Computed values

Compound & Space group & Theory & Result \\
\hline
Fe2CuCo2NiGa2 & P-4m2 & MGGAC & near-Fermi-level density of states (DOS, window half-width ≈ 0.4 eV) 0.435 states/eV per atom; near-EF spin polarization -22.32 %; maximum site-projected spin moment 2.958 μB \\
Cu4O & Pma2 & DFT-r2SCAN & density 7.43 g/cm³; formation energy ΔEcp relative to the most competing phases 55 meV atom⁻¹; atomisation energy per atom 3.94 eV/atom; D(EF) 0.13 per eV per atom \\